| formula | symmetry | theory | result |
|---|---|---|---|
| Sr2InGe2 | #127 | r²SCAN | mean Bader charge on strontium atoms 1.32 e; mean Bader charge on indium atoms -0.38 e; mean Bader charge on germanium atoms -1.13 e |
| BaAg2Pa2S7 | #139 | r2SCAN+rVV10 | m_e* (DOS) 8.4 m0; electron effective density of states (Nc) at 300 K 6.1e+20 cm⁻³; E_CB2 − E_CB1 0.00 eV; hole mass 0.58 m0; m_h* (DOS) 1.4 m0; N_v at 300 K 4.2e+19 cm⁻³ |
| La4AgAu3 | #25 | r²SCAN | Ag–Au nearest-neighbor distance 3.07 angstrom; Au–Au nearest-neighbor distance 3.14 angstrom; La–Au nearest-neighbor distance 3.17 angstrom; La–Ag nearest-neighbor distance 3.20 angstrom |
| film of rhombohedral CuAlO2(01-12) on SrCN2(01-12) | - | r2SCAN+rVV10 | W_sep 0.74 J m-2; shortest distance across the interface 2.01 angstrom; interfacial dipole 1.38 eV |
| Ca3Al2C2O2 | #166 | HSE06 | atomic volume 13 Å³ per atom |
| YZn3As3 | #194 | r²SCAN | hole effective mass in the ab plane 0.32 m0; hole effective mass along the c axis 0.73 m0 |
| Ti6In2N | #164 | PBEsol+DMFT | largest paramagnetic-state d-shell local moment at long times 0.309 Bohr magnetons; largest unscreened (instantaneous) d-shell local moment 1.657 Bohr magnetons; quasi-particle mass in units of the bare band mass 1.381 |
| YMgCuP2 | #156 | r²SCAN | m_e* (DOS) 1.3 m0; electron effective density of states (Nc) at 300 K 3.8e+19 cm⁻³; E_CB2 − E_CB1 1.72 eV; hole mass 0.33 m0; m_h* (DOS) 0.65 m0; N_v at 300 K 1.3e+19 cm⁻³ |
| B2 LuZn | #221 | r²SCAN | reflectance (λ = 450 nm) 49 %; reflectance (λ = 550 nm) 51 %; reflectance (λ = 633 nm) 52 %; reflectance (λ = 650 nm) 52 % |
| SmCrO4 | #98 | r2SCAN+U | N_v at 300 K 8.7e+20 cm⁻³; energy offset ΔE to the next same-spin valence band 0.00 eV; separation of the valence-band edges of the two spin channels 2.15 eV |
| La16SmIr15O48 | #2 | r2SCANh | E_f -2.4 eV/atom |
| MgGa2S4 | Fd-3m | DD-RSH-CAM with spin-orbit coupling | theoretical DD-RSH-CAM minimum direct gap minus fundamental gap 0.00 eV |